TiAu3 [Pmmn] | DFT-r2SCAN | unit cell volume (8 atoms): 135.5 Å³